Hf<sub>2</sub>Zr<sub>2</sub>CN [C2, no. 5] was studied in DFT (r2SCAN), where its unit cell volume equals 197.2 Å³, its number of atoms in the cell equals 12 and its volume per atom equals 16.43 Å³.
CF<sub>5</sub>NS<sub>2</sub> [P-1, no. 2] was studied in HSE06+D3(BJ), where its unit cell volume equals 281.5 Å³ and its number of atoms in the cell equals 18.
Zn<sub>2</sub>GeTe<sub>4</sub> [I-42m, no. 121] was studied in MACE-MPA-0 (machine-learned potential), where its unit cell volume (Z = 2) equals 446.4 Å³ and its volume per atom equals 31.88 Å³.
Ca<sub>2</sub>IrPt<sub>3</sub> intermetallic [R-3m, no. 166] was studied in PET-OMat-S (machine-learned potential), where its unit cell volume (hexagonal axes, Z = 3) equals 337.9 Å³.
ordered HfTa<sub>0.5</sub>Nb<sub>0.5</sub>N<sub>2</sub> [Pmm2, no. 25] was studied in MACE-MPA-0 (machine-learned potential), where its unit cell volume (8 atoms) equals 89.34 Å³.
Within AM05, TiSi<sub>3</sub>C<sub>4</sub> [R3m, no. 160] is found to have a unit cell volume (hexagonal axes) of 262.6 Å³ and a number of atoms in the cell of 24.
Within EAM (force field), Pd<sub>2</sub>Au<sub>3</sub> intermetallic [C2/m, no. 12] is found to have a unit cell volume (10 atoms) of 160.7 Å³.
NaGeAs [P6<sub>3</sub>mc, no. 186] was studied in DFT (PBEsol), where its unit cell volume equals 139.9 Å³ and its number of atoms in the cell equals 6.